Calculated properties

With MACE-MPA-0 (machine-learned potential), we obtain for tetragonal Ge5SSe3Te (I4mm, #107) (remark: without LO-TO splitting) a highest phonon wavenumber at q = 0 (without LO–TO splitting) of 240 1/cm.

Calculations on Al4AsS3 (I4/mmm) (+1.2% uniaxial strain along [001]) with DFT-HSE06 (remark: without LO-TO splitting) yield a highest phonon wavenumber at q = 0 (without LO–TO splitting) of 294 1/cm.

With PET-OMAD-S (machine-learned potential), we obtain for CaLiScIn (F-43m) (on the lattice of CaMgScIn) (remark: without LO-TO splitting) a highest phonon wavenumber at q = 0 (without LO–TO splitting) of 258 1/cm.

Calculations on monoclinic ZrSe2Br2 (C2/m, #12) (-3.6% biaxial strain in the (001) plane, other dimensions held) with rVV10 (remark: without LO-TO splitting) yield a highest phonon wavenumber at q = 0 (without LO–TO splitting) of 302 1/cm.

With DFT-HSE06, we obtain for CdHgS2 (P-4m2) (at 2 GPa) (remark: without LO-TO splitting) a highest phonon wavenumber at q = 0 (without LO–TO splitting) of 295 1/cm.

With MACE-MPA-0 (machine-learned potential), we obtain for orthorhombic W2RhNi (Pmm2, #25) (remark: without LO-TO splitting) a highest phonon wavenumber at q = 0 (without LO–TO splitting) of 193 1/cm.

With rev-vdW-DF2, we obtain for trigonal LaPtI (P-3m1, #164) (+0.75% biaxial strain in the (0001) plane) (remark: without LO-TO splitting) a highest phonon wavenumber at q = 0 (without LO–TO splitting) of 165 1/cm.

Calculations on PdSO4 (P42/m) with DFT-r2SCAN (remark: without LO-TO splitting) yield a highest phonon wavenumber at q = 0 (without LO–TO splitting) of 1148 1/cm.

Calculations on RuPdP (P4/nmm) with DFT-PBEsol (remark: without LO-TO splitting) yield a highest phonon wavenumber at q = 0 (without LO–TO splitting) of 460 1/cm.

Calculations on cubic InNiSb (F-43m, #216) with SevenNet-0 (machine-learned potential) (remark: without LO-TO splitting) yield a highest phonon wavenumber at q = 0 (without LO–TO splitting) of 132 1/cm.

Calculations on trigonal KPdS6Br (P312, #149) with DFT-PBEsol (remark: without LO-TO splitting) yield a highest phonon wavenumber at q = 0 (without LO–TO splitting) of 379 1/cm.

With PET-OMat-S (machine-learned potential), we obtain for monoclinic Cd3Sc3Bi3SeS2 (Cm, #8) (remark: without LO-TO splitting) a highest phonon wavenumber at q = 0 (without LO–TO splitting) of 320 1/cm.

With DFT-r2SCAN, we obtain for orthorhombic Ca3C3Cl2 (Cmcm, #63) (remark: has imaginary modes; without LO-TO splitting) a highest phonon wavenumber at q = 0 (without LO–TO splitting) of 1784 1/cm.

With r²SCAN+U, we obtain for trigonal MnInAlF6 (P312, #149) (remark: without LO-TO splitting) a highest phonon wavenumber at q = 0 (without LO–TO splitting) of 564 1/cm.

Calculations on triclinic Hg2InAlI4 (P1, #1) (+1.5% biaxial strain in the (001) plane) with DFT-PBEsol (remark: without LO-TO splitting) yield a highest phonon wavenumber at q = 0 (without LO–TO splitting) of 332 1/cm.

With DFT-r2SCAN, we obtain for orthorhombic Mo2Pd5Ir (Amm2, #38) (+1.12% shear strain between [100] and [001]) (remark: without LO-TO splitting) a highest phonon wavenumber at q = 0 (without LO–TO splitting) of 231 1/cm.